First-principles data

With r2SCAN meta-GGA, we obtain for hexagonal La₃NiIr₂Sn₃ (#189) an elastic modulus c11 of 156 GPa, an elastic modulus c12 of 67.4 GPa, an elastic modulus c13 of 77.3 GPa, an elastic modulus c33 of 166 GPa and an elastic modulus c44 of 50.3 GPa.
Calculations on monoclinic V₇Al₄₅ (#12) with r2SCAN meta-GGA yield an elastic modulus c46 of -5.1 GPa.
With r2SCAN meta-GGA, we obtain for Na2InF5 (Cmcm) an elastic modulus c44 of 17.4 GPa, an elastic modulus c55 of 15.4 GPa and an elastic modulus c66 of 3.7 GPa.
With r2SCAN+U, we obtain for triclinic BaFe(SO₄)₂ (#2) an elastic modulus c11 of 74.9 GPa, an elastic modulus c12 of 12.4 GPa, an elastic modulus c13 of 30.4 GPa, an elastic modulus c22 of 75.4 GPa, an elastic modulus c23 of 32.1 GPa and an elastic modulus c33 of 79.5 GPa.
Calculations on Cs3Bi2Br9 (P-3m1) with r2SCAN+rVV10 yield an elastic modulus c11 of 25.7 GPa, an elastic modulus c12 of 10.2 GPa, an elastic modulus c13 of 10.2 GPa, an elastic modulus c33 of 29.2 GPa, an elastic modulus c44 of 8.4 GPa and an elastic modulus c14 of 0.5 GPa.
Calculations on Cu5(NH3)4(CN)6 (P21/c) with r2SCAN+rVV10 yield an elastic modulus c44 of 8.3 GPa, an elastic modulus c55 of 18.5 GPa, an elastic modulus c66 of 5.3 GPa, an elastic modulus c15 of 7.1 GPa, an elastic modulus c25 of 29.3 GPa and an elastic modulus c35 of 12.6 GPa.
Calculations on Mg2Ta2O7 (P-1) with r2SCAN meta-GGA yield an elastic modulus c44 of 65.8 GPa, an elastic modulus c55 of 42.0 GPa, an elastic modulus c66 of 55.1 GPa, an elastic modulus c14 of 4.1 GPa, an elastic modulus c15 of -4.2 GPa and an elastic modulus c16 of 20.6 GPa.
With r2SCAN meta-GGA, we obtain for monoclinic Rb₂GeB₄O₉ (#4) an elastic modulus c46 of -1.5 GPa.
With r2SCAN meta-GGA, we obtain for orthorhombic ScTiIr (#62) an elastic modulus c44 of 43.0 GPa, an elastic modulus c55 of 29.1 GPa and an elastic modulus c66 of 40.2 GPa.
Calculations on orthorhombic LaY₂Mg₃Ir₃ (#38) with r2SCAN meta-GGA yield an elastic modulus c11 of 136 GPa, an elastic modulus c12 of 74.8 GPa, an elastic modulus c13 of 80.1 GPa, an elastic modulus c22 of 142 GPa, an elastic modulus c23 of 62.5 GPa and an elastic modulus c33 of 128 GPa.
Calculations on triclinic PrMnGeO₅ (#2) with r2SCAN+U yield an elastic modulus c45 of 7.6 GPa, an elastic modulus c46 of -1.2 GPa and an elastic modulus c56 of -2.5 GPa.
Calculations on triclinic Fe₇Co₄Ga (#2) with r2SCAN meta-GGA yield an elastic modulus c45 of 31.3 GPa, an elastic modulus c46 of -1.7 GPa and an elastic modulus c56 of 0.9 GPa.
Calculations on monoclinic Pd₂Al₅ (#15) with r2SCAN meta-GGA yield an elastic modulus c11 of 205 GPa, an elastic modulus c12 of 67.7 GPa, an elastic modulus c13 of 98.7 GPa, an elastic modulus c22 of 215 GPa, an elastic modulus c23 of 79.5 GPa and an elastic modulus c33 of 206 GPa.
With r2SCAN+U+rVV10, we obtain for tetragonal Cu₂CoBr₄ (#121) an elastic modulus c11 of 38.0 GPa, an elastic modulus c12 of 23.8 GPa, an elastic modulus c13 of 25.7 GPa, an elastic modulus c33 of 37.3 GPa, an elastic modulus c44 of 17.9 GPa and an elastic modulus c66 of 15.7 GPa.
With r2SCAN+rVV10 and r2SCAN, we obtain for SiNF (Pmn21) an elastic modulus c11 of 417 GPa, an elastic modulus c12 of 17.5 GPa, an elastic modulus c13 of 97.7 GPa, an elastic modulus c22 of 49.7 GPa, an elastic modulus c23 of 29.9 GPa and an elastic modulus c33 of 286 GPa.
With r2SCAN meta-GGA, we obtain for monoclinic Ag₃GeF₉ (#15) an elastic modulus c11 of 94.4 GPa, an elastic modulus c12 of 23.7 GPa, an elastic modulus c13 of 25.0 GPa, an elastic modulus c22 of 35.4 GPa, an elastic modulus c23 of 26.1 GPa and an elastic modulus c33 of 72.6 GPa.
Calculations on ZrTa2Nb6 (C2/m) with r2SCAN meta-GGA yield an elastic modulus c44 of 43.9 GPa, an elastic modulus c55 of 48.3 GPa, an elastic modulus c66 of 38.4 GPa, an elastic modulus c15 of -6.0 GPa, an elastic modulus c25 of 15.9 GPa and an elastic modulus c35 of -2.5 GPa.
With r2SCAN meta-GGA, we obtain for orthorhombic Ga₂SiO₄F₂ (#62) an elastic modulus c44 of 107 GPa, an elastic modulus c55 of 107 GPa and an elastic modulus c66 of 79.5 GPa.
With r2SCAN meta-GGA, we obtain for RhAsSe (P213) an elastic modulus c11 of 305 GPa, an elastic modulus c12 of 62.3 GPa and an elastic modulus c44 of 76.5 GPa.
Calculations on orthorhombic Sc₆InGa₅ (#71) with r2SCAN meta-GGA yield an elastic modulus c11 of 152 GPa, an elastic modulus c12 of 76.1 GPa, an elastic modulus c13 of 15.0 GPa, an elastic modulus c22 of 91.2 GPa, an elastic modulus c23 of 74.7 GPa and an elastic modulus c33 of 154 GPa.
Calculations on tetragonal ScGe₂TaO₈ (#119) with r2SCAN meta-GGA yield an elastic modulus c11 of 382 GPa, an elastic modulus c12 of 93.5 GPa, an elastic modulus c13 of 149 GPa, an elastic modulus c33 of 475 GPa, an elastic modulus c44 of 92.4 GPa and an elastic modulus c66 of 45.6 GPa.
With r2SCAN meta-GGA, we obtain for tetragonal HfRh₄Zn₃ (#123) an elastic modulus c11 of 316 GPa, an elastic modulus c12 of 115 GPa, an elastic modulus c13 of 158 GPa, an elastic modulus c33 of 281 GPa, an elastic modulus c44 of 103 GPa and an elastic modulus c66 of 65.1 GPa.
Calculations on CsHgBr3 (P3121) with r2SCAN+rVV10 and r2SCAN yield an elastic modulus c11 of 22.2 GPa, an elastic modulus c12 of 10.1 GPa, an elastic modulus c13 of 11.2 GPa, an elastic modulus c33 of 32.1 GPa, an elastic modulus c44 of 2.9 GPa and an elastic modulus c14 of 2.0 GPa.
Calculations on MnP-type RuP with r2SCAN meta-GGA yield an elastic modulus c11 of 414 GPa, an elastic modulus c12 of 101 GPa, an elastic modulus c13 of 123 GPa, an elastic modulus c22 of 304 GPa, an elastic modulus c23 of 165 GPa and an elastic modulus c33 of 380 GPa.